First-principles data

With r²SCAN, we obtain for a neutral ruthenium vacancy (next to 6 Rh and 6 Ru) in Rh7Ru5 [P2/m] (24-atom host supercell) a N(E) within ~0.4 eV of E_F of 1.125 states/eV per atom.
With r²SCAN+U, we obtain for MnNiLa2O6 [Cc] a mass per unit volume of 6.75 g/cm³ and an E_compound − E_competing phases of 59 meV atom⁻¹.
With r²SCAN, we obtain for a neutral strontium vacancy in Ruddlesden–Popper Ti2Sr3O7 [I4/mmm] (Wyckoff 4e, x = 0, y = 0, z = 0.18, strontium-rich growth conditions) an E_form of 8.72 eV.
Calculations on SnGa8Ag6 [R-3] with r²SCAN yield an optical reflectivity R at 450 nm of 78 %, an optical reflectivity R at 550 nm of 80 %, an optical reflectivity R at 633 nm of 81 % and an optical reflectivity R at 650 nm of 81 %.
Calculations on W2GaNaO8 [P2/c] with r²SCAN yield a theoretical min. direct gap (incl. SOC) of 3.69 eV.
With r²SCAN+rVV10, we obtain for WC(10-10) grown on BaI2(100) a minimum atom–atom distance between film and substrate of 3.00 Å and an interface dipole barrier of -0.105 eV.
Calculations on monoclinic VInO4 [C2/m] with HSE yield an electronic contribution to the dielectric constant of 3.65, a refractive index n of 1.91, an optical anisotropy Δn of 0.006, an electronic zero-frequency reflectivity R(0) of 0.098 and a clamped-ion polarisability of 9.27 Å³ per formula unit.
Calculations on antisite phosphorus on the gallium sublattice in wurtzite GaP with r²SCAN with HSE06 band edges yield an emission linewidth at 300 K for electron capture by the +1 charge state of 0.37 eV.
Calculations on electrons in Ca5Si2N6 [C2/c] with HSE06 + spin-orbit coupling yield a max. power factor/τ (T = 300 K) of 4.3 ×10¹⁰ W/(m K² s), a max. power factor/τ (T = 600 K) of 13 ×10¹⁰ W/(m K² s) and a max. power factor/τ (T = 900 K) of 21 ×10¹⁰ W/(m K² s).
Calculations on HgZn3S2Se2 [R3m] with Stillinger-Weber (force field) (remark: without LO-TO splitting) yield a highest-frequency Γ mode without LO–TO splitting of 432 1/cm.
Calculations on a substitutional cobalt impurity at the copper site in orthorhombic CdCu2GeSe4 with r²SCAN with HSE06 band edges yield a number of singly occupied orbitals in the +1 charge state of 3 and a number of singly occupied orbitals in the 0 charge state of 2.
With r²SCAN, we obtain for AlPdCoSc [F-43m] an interband ε_2 at 0.5 eV of 15, an interband ε_2 at 0.75 eV of 25, an interband ε_2 at 1 eV of 35, an interband ε_2 at 1.25 eV of 31, an interband ε_2 at 1.5 eV of 23 and an interband ε_2 at 2 eV of 14.
Calculations on Al2Zn2Ag3 [P-1] with r²SCAN yield a g(E_F) of 0.27 per eV per atom.
With GGA-PBEsol, we obtain for Au2LiNaF8 [C2/m] (+3.6% (001) biaxial strain, out-of-plane dimension fixed) an energy difference ΔE with respect to the unstrained lattice of 7.997 meV atom⁻¹ and a mean in-plane normal stress in the tension-positive convention of 2.196 GPa.
With r²SCAN, we obtain for Sn2Mg2Sc [Cmcm] a C44 of 39.2 GPa, a C55 of 52.7 GPa and a C66 of 41.2 GPa.
With HSE, we obtain for CeKRb2F6 [P2_1/c] a theoretical electronic band gap of 3.90 eV.
With HSE06 + spin-orbit coupling, we obtain for electrons in GaAl(BO3)2 [R-3] a thermopower at 600 K for a doping level of 1e+18 cm⁻³ of -612 μV K⁻¹, a thermopower at 600 K for a doping level of 1e+19 cm⁻³ of -414 μV K⁻¹, a thermopower at 600 K for a doping level of 1e+20 cm⁻³ of -221 μV K⁻¹ and a thermopower at 600 K for a doping level of 1e+21 cm⁻³ of -66 μV K⁻¹.
With r²SCAN+rVV10, we obtain for CeSbOS2 [P2_1/m] a free-carrier plasma frequency of 1.95 eV, an rms band velocity at the Fermi level of 1.99 ×10⁵ m/s, a ρ_0 × λ of 55.6 ×10⁻¹⁶ Ω m², a smallest intraband plasma frequency of 0.19 eV, a largest principal value of ω_p of 2.82 eV and a product of resistivity and electron mean free path along the most favourable axis of 28.6 ×10⁻¹⁶ Ω m².
Calculations on TaInO4 [Pnc2] with r²SCAN yield an rms vibrational amplitude of In in the a direction at 298 K of 0.061 Å, an In rms displacement from equilibrium along b, ⟨u_b²⟩^(1/2), at 298 K of 0.066 Å, an rms thermal displacement of In atoms parallel to c at 298 K of 0.065 Å, an rms vibrational amplitude of Ta in the a direction at 298 K of 0.055 Å, a Ta rms displacement from equilibrium along b, ⟨u_b²⟩^(1/2), at 298 K of 0.056 Å and an rms thermal displacement of Ta atoms parallel to c at 298 K of 0.059 Å.
With r²SCAN, we obtain for ZnAu3Ba6 [P2_1/m] an average volume of barium atoms by Bader partitioning of 40.1 Å3, an average volume of gold atoms by Bader partitioning of 44.9 Å3 and an average volume of zinc atoms by Bader partitioning of 46.6 Å3.
Calculations on ZnPd2Co [P4mm] (ε_biax = +1.5% in the (001) plane) with PBEsol+DMFT yield a maximum long-time d-shell magnetic moment in the paramagnetic phase of 1.537 μB and a largest equal-time local magnetic moment of any d shell of 1.799 μB.
Calculations on the (001) surface of MgGeAs2 [I-42d] with r²SCAN yield a surface energy γ of 0.81 J/m².
With r²SCAN, we obtain for VSr3O6 [Cmc2_1] an energy above hull (E_hull) of 79 meV atom⁻¹, a cohesive energy of the solid of 5.58 eV/atom and a mass per unit volume of 4.08 g/cm³.
With r²SCAN+rVV10, we obtain for Pu3NpRb4Te8 [R-3m] a conduction-band effective mass parallel to the ab plane of 13 m_0 and an effective electron mass in the c direction of 39 m_0.
Calculations on Ir3Mn [I4/mmm] with r²SCAN yield a CIELAB lightness of 86, a CIE a* of 0.00, a b* (CIELAB color) of 1 and a C*_ab of 1.
Calculations on IrTa3Zr2 [R-3m] with GGA-PBEsol yield a softest optical mode frequency at q = 0 (negative if unstable) of 88.68 1/cm, a basal-plane ρ_e-ph at 300 K of 22.66 micro-ohm cm, a phonon-limited resistivity along the c axis at 300 K of 16.92 micro-ohm cm, a λ of 0.229 and an electronic MFP λ_e (T = 300 K) of 10.72 nm.
With r²SCAN, we obtain for the (110) face of ZnY3N [Pm-3m] (top layer a half layer of Y, then YZnN) a vacuum work function of 2.54 eV.
Calculations on FeAl6(001) grown on hexagonal CdSe(10-10) with r²SCAN+rVV10 (remark: this method failed a lab check: work of separation) yield a work of interfacial separation of 0.98 J/m².
With r²SCAN, we obtain for PdCa2SrBa [P4/mmm] a V_zz(Ca) of -3.91 ×10²¹ V/m², a Ca NQCC (absolute value) of 3.85 MHz and a position of the highest-frequency peak in the calcium NQR spectrum of 0.826 MHz.
With r²SCAN+rVV10, we obtain for Y4GeBiTe2 [P2/m] an yttrium 4d occupation number per atom of 2.0, a germanium 4s occupation number per atom of 1.4, a DOS-weighted average of E − E_F over occupied Ge 4s states of -8.42 eV, a germanium 4p occupation number per atom of 3.3, a DOS-weighted average of E − E_F over occupied Ge 4p states of -1.99 eV and a bismuth 6s occupation number per atom of 1.6.
With GAM, we obtain for TiZr2TaN4 [Pmm2] a N(E) within ~0.2 eV of E_F of 0.392 states/eV per atom.
Calculations on Na21CaZr12O37N [Cm] with HSE yield a mass per unit volume of 4.01 g/cm³ and an E_compound − E_competing phases of 48 meV atom⁻¹.